[PET-OMAD-S+D3(BJ) (machine-learned potential)] KAgZrS3 (Cmcm): volume of the unit cell (24 atoms) = 496.4 Å³
[SevenNet-0 (machine-learned potential)] CrMoN2 (P6_3/mmc): unit cell volume (Z = 2) = 74.54 Å³
[r²SCAN+rVV10] UZrO5 (C2/c): volume of the unit cell = 402.1 Å³, number of atoms in the cell = 28, volume per atom = 14.36 Å³
[r²SCAN+U] WMo7O24 (Cm): unit cell volume = 856.3 Å³, number of formula units Z = 2
[DFT (r2SCAN)] K2PtZn (P-3m1): unit-cell volume = 128.6 Å³, number of atoms in the cell = 4
[MACE-MPA-0 (machine-learned potential)] AlIn2N2P (P3m1): unit-cell volume = 100.8 Å³, number of formula units Z = 1
[PBEsol+SOC] Hf5Cd4Al (P4/mmm): unit cell volume = 197.0 Å³, number of formula units Z = 1, volume per atom = 19.70 Å³
[PET-OMAD-S+D3(BJ) (machine-learned potential)] Al4TeSeS2 (P3m1): unit cell volume = 184.1 Å³, number of atoms in the cell = 8
[DFT-PBEsol] YAl5N6 (P-3m1): unit cell volume (12 atoms) = 111.1 Å³, volume per atom = 9.254 Å³
[PW91] delafossite CuRhO2 (R-3m): volume of the unit cell (hexagonal axes, Z = 3) = 144.8 Å³
[MACE-MPA-0 (machine-learned potential)] SnGeSi (Cm): unit cell volume = 309.5 Å³, number of formula units Z = 4
[DFT-PBEsol] NbMo (R-3m): unit cell volume (hexagonal axes, 6 atoms) = 100.3 Å³
[DFT-PBEsol] SnC3 (P-4m2): unit-cell volume (Z = 1) = 40.38 Å³
[HISS] Ba6Cu2AuBi3 (Immm): conventional cell volume (Z = 2) = 876.4 Å³
[SevenNet-0 (machine-learned potential)] Ba2TaO4 (I4/mmm): unit-cell volume = 234.2 Å³, number of atoms in the cell = 14
[DFT-PBEsol] Hf2TiGeO8 (Cmm2): conventional cell volume = 268.0 Å³, number of atoms in the cell = 24, volume per atom = 11.17 Å³